Rb2GeO3 (C2/c) by r2SCAN+U -> total magnetization per formula unit 0.00 μ_B
Heusler Fe$_{2}$MnSi by PBE (remark: other calculations of this phase find no net moment) -> total magnetization per formula unit 3.00 μ_B
CuSrLiClF$_{5}$ (P1) by r²SCAN (remark: another spin order may be lower) -> total magnetization per formula unit 2.00 μ_B
CsRbMoO4 (P3m1) by r²SCAN -> total magnetization per formula unit 0.00 μ_B
Fe$_{5}$B$_{2}$Si (I4/mcm) by PBE -> total magnetization per formula unit 8.69 μ_B
BeMgSi (P6$_{3}$/mmc) by r²SCAN -> total magnetization per formula unit 0.00 μ_B
HfVS4 (C2/m) by PBE -> total magnetization per formula unit 1.01 μ_B
Co$_{2}$MnMg (P4/mmm) by r2SCAN+rVV10 (remark: another spin order may be lower) -> total magnetization per formula unit 4.02 μ_B
NaRhSn (P4/nmm) by r²SCAN -> total magnetization per formula unit 0.00 μ_B
Ni$_{2}$FeMn (I$\bar{4}$m2) by PBEsol (remark: not the ground state) -> total magnetization per formula unit 2.20 μ_B
Sn$_{4}$Mg$_{4}$Sr$_{3}$ (Immm) by r²SCAN -> total magnetization per formula unit 0.00 μ_B
MnCuTlSe$_{2}$ (I$\bar{4}$m2) by r²SCAN -> total magnetization per formula unit 0.00 μ_B